trigonal Ta2ZnO6 (P321)
functional: DFT-r2SCAN
remark: signs depend on the cell's orientation
ionic contribution to the clamped EO tensor element r41: 0.96 pm/V
ionic contribution to the clamped EO tensor element r11: 0.84 pm/V

BiScO3 (R3c)
functional: DFT-r2SCAN
remark: signs depend on the cell's orientation
ionic contribution to the clamped EO tensor element r33: 11.2 pm/V
ionic contribution to the clamped EO tensor element r13: 8.76 pm/V
ionic contribution to the clamped EO tensor element r51: 8.06 pm/V
ionic contribution to the clamped EO tensor element r22: 2.52 pm/V

SrAu2GeSe4 (I222)
functional: r²SCAN and r²SCAN+rVV10
remark: signs depend on the cell's orientation
ionic contribution to the clamped EO tensor element r41: 3.00 pm/V
ionic contribution to the clamped EO tensor element r63: 0.07 pm/V
ionic contribution to the clamped EO tensor element r52: 0.29 pm/V

dravite (NaMg3Al6Si6O31B3H4)
functional: DFT-r2SCAN
remark: signs depend on the cell's orientation
ionic contribution to the clamped EO tensor element r33: -0.71 pm/V
ionic contribution to the clamped EO tensor element r22: -0.07 pm/V
ionic contribution to the clamped EO tensor element r13: -0.28 pm/V
ionic contribution to the clamped EO tensor element r51: 0.05 pm/V

orthorhombic Na2GeO3 (Cmc21)
functional: DFT-r2SCAN
remark: signs depend on the cell's orientation
ionic contribution to the clamped EO tensor element r33: -0.98 pm/V
ionic contribution to the clamped EO tensor element r13: -0.22 pm/V
ionic contribution to the clamped EO tensor element r23: -0.14 pm/V
ionic contribution to the clamped EO tensor element r51: 0.02 pm/V
ionic contribution to the clamped EO tensor element r42: 0.13 pm/V

monoclinic Sc2Ba3Ge4O14 (C2)
functional: DFT-r2SCAN
remark: signs depend on the cell's orientation
ionic contribution to the clamped EO tensor element r63: -1.41 pm/V
ionic contribution to the clamped EO tensor element r52: -1.34 pm/V
ionic contribution to the clamped EO tensor element r22: -0.97 pm/V
ionic contribution to the clamped EO tensor element r12: 0.85 pm/V
ionic contribution to the clamped EO tensor element r43: 0.84 pm/V
ionic contribution to the clamped EO tensor element r32: 0.40 pm/V

orthorhombic Ba3Pb2B3O9Br (C2221)
functional: DFT-r2SCAN
remark: signs depend on the cell's orientation
ionic contribution to the clamped EO tensor element r52: 0.81 pm/V
ionic contribution to the clamped EO tensor element r41: 0.79 pm/V
ionic contribution to the clamped EO tensor element r63: 0.37 pm/V

tetragonal InAg2BSe4 (I-4)
functional: DFT-r2SCAN
remark: signs depend on the cell's orientation
ionic contribution to the clamped EO tensor element r51: 0.38 pm/V
ionic contribution to the clamped EO tensor element r41: 1.46 pm/V
ionic contribution to the clamped EO tensor element r13: -0.02 pm/V
ionic contribution to the clamped EO tensor element r63: 0.46 pm/V

orthorhombic AgYSe2 (P212121)
functional: DFT-r2SCAN
remark: signs depend on the cell's orientation
ionic contribution to the clamped EO tensor element r63: 1.41 pm/V
ionic contribution to the clamped EO tensor element r41: 1.37 pm/V
ionic contribution to the clamped EO tensor element r52: 1.11 pm/V

InAl7N8 (Cm)
functional: DFT-r2SCAN
remark: signs depend on the cell's orientation
ionic contribution to the clamped EO tensor element r11: 1.55 pm/V
ionic contribution to the clamped EO tensor element r21: -0.77 pm/V
ionic contribution to the clamped EO tensor element r31: -0.76 pm/V
ionic contribution to the clamped EO tensor element r62: -0.50 pm/V
ionic contribution to the clamped EO tensor element r53: -0.51 pm/V
ionic contribution to the clamped EO tensor element r23: -0.11 pm/V

lithium niobate-type TiMgO3
functional: DFT-r2SCAN
remark: signs depend on the cell's orientation
ionic contribution to the clamped EO tensor element r33: 15.6 pm/V
ionic contribution to the clamped EO tensor element r51: 7.62 pm/V
ionic contribution to the clamped EO tensor element r13: 4.82 pm/V
ionic contribution to the clamped EO tensor element r22: 0.05 pm/V

triclinic AsP2O7 (P1)
functional: DFT-r2SCAN
remark: signs depend on the cell's orientation
ionic contribution to the clamped EO tensor element r11: 6.82 pm/V
ionic contribution to the clamped EO tensor element r31: 5.74 pm/V
ionic contribution to the clamped EO tensor element r53: 2.77 pm/V
ionic contribution to the clamped EO tensor element r21: 3.89 pm/V
ionic contribution to the clamped EO tensor element r43: 2.95 pm/V
ionic contribution to the clamped EO tensor element r33: 3.54 pm/V

tetragonal Ag2Ba2SeSF2 (P4mm)
functional: DFT-r2SCAN
remark: signs depend on the cell's orientation
ionic contribution to the clamped EO tensor element r13: -0.34 pm/V
ionic contribution to the clamped EO tensor element r33: 0.40 pm/V
ionic contribution to the clamped EO tensor element r51: 0.13 pm/V

gamma-Li3PS4
functional: DFT-r2SCAN
remark: signs depend on the cell's orientation
ionic contribution to the clamped EO tensor element r42: 0.22 pm/V
ionic contribution to the clamped EO tensor element r51: 0.21 pm/V
ionic contribution to the clamped EO tensor element r13: 0.30 pm/V
ionic contribution to the clamped EO tensor element r23: 0.49 pm/V
ionic contribution to the clamped EO tensor element r33: -0.96 pm/V

rhombohedral CaSrSeS (R3m)
functional: r²SCAN and r²SCAN+rVV10
remark: signs depend on the cell's orientation
ionic contribution to the clamped EO tensor element r33: 0.21 pm/V
ionic contribution to the clamped EO tensor element r22: 0.04 pm/V
ionic contribution to the clamped EO tensor element r13: 0.06 pm/V
ionic contribution to the clamped EO tensor element r51: 0.05 pm/V

triclinic MoBa2O5 (P1)
functional: DFT-r2SCAN
remark: signs depend on the cell's orientation
ionic contribution to the clamped EO tensor element r62: -0.91 pm/V
ionic contribution to the clamped EO tensor element r53: -0.44 pm/V
ionic contribution to the clamped EO tensor element r21: 0.20 pm/V
ionic contribution to the clamped EO tensor element r11: -0.17 pm/V
ionic contribution to the clamped EO tensor element r41: -0.03 pm/V
ionic contribution to the clamped EO tensor element r52: 0.14 pm/V